Simulation summary

Compound; Space group; Theory; Result
SnPb₄Se₅; R-3m; DFT (PBEsol); unit cell volume (hexagonal axes, Z = 3) 839.1 Å³
cubic nickel diarsenide; -; DFT (PBEsol); "unit cell volume (Z = 4) 185.8 Å³; volume per atom 15.49 Å³"
Be5Zn7P8; P-4m2; DFT (r2SCAN); unit cell volume (80 atoms) 1291 Å³
GaIn₂Al₂P₃As₂; Pm; MACE-MPA-0 (machine-learned potential); "unit cell volume 481.8 Å³; number of formula units Z 2"
MgSr₄S₅; I4/mmm; DFT (r2SCAN); "unit cell volume (Z = 2) 518.7 Å³; volume per atom 25.93 Å³"
AlSF; P-1; PET-MAD-S 1.6+D3(BJ) (machine-learned potential); "unit cell volume 101.3 Å³; number of atoms in the cell 6"
HoOCl; P4/nmm; DFT (r2SCAN); "unit cell volume 99.60 Å³; number of atoms in the cell 6"
GaPd₃Mg₂; P-3m1; optB88-vdW; unit cell volume (6 atoms) 92.71 Å³
Hg₂Cd₄STe₅; P3m1; Stillinger-Weber (force field); "unit cell volume 386.7 Å³; number of atoms in the cell 12"
PdLiKSb₂; Cmcm; r²SCAN+rVV10; "unit cell volume 514.6 Å³; number of atoms in the cell 20"
NiPtCoMn; P4mm; DFT (PBEsol); unit cell volume (Z = 1) 49.34 Å³
Ni₂Sr₂O₅; Amm2; r²SCAN+U; unit cell volume (18 atoms) 236.5 Å³